{"formula": "SrAg2P4O12", "sg": "P4/nbm", "xc": "r2SCAN meta-GGA", "theoretical least direct gap [eV]": 3.26}
{"formula": "Cs2MnPo2S6", "sg": "P63/mcm", "xc": "r²SCAN+rVV10", "nearest neighbours (Mn–S) [Å]": 2.62, "nearest neighbours (Po–S) [Å]": 2.74, "nearest neighbours (Cs–S) [Å]": 3.51}
{"formula": "BaCuAgAs₂", "sg": "No. 119", "xc": "r2SCAN meta-GGA", "states at the Fermi level [per eV per atom]": 0.32}
{"formula": "Zn₀.₅Mg₀.₅SiN₂", "sg": "No. 33", "case": "random alloy", "xc": "r2SCAN meta-GGA", "volume [Å³/atom]": 10.4}
{"formula": "Ca₂NiGe₃", "sg": "No. 25", "xc": "r2SCAN meta-GGA", "bulk modulus [GPa]": 65}
{"formula": "CuBr(110) [F4̄3m]/ZnGeAs₂(110) [I4̄2d] heterojunction", "xc": "r²SCAN+rVV10 with dielectric-dependent hybrid r²SCAN band edges", "remark": "this method missed its lab check", "valence offset (film less substrate) [eV]": -0.82, "conduction offset (film less substrate) [eV]": 0.88}
{"formula": "Sc₂Ni₅GaB₂", "sg": "No. 127", "xc": "r2SCAN meta-GGA", "states at the Fermi level [per eV per atom]": 0.66}
{"formula": "Sc₂SnTe₅", "sg": "No. 12", "xc": "r²SCAN+rVV10", "volume [Å³/atom]": 31.5}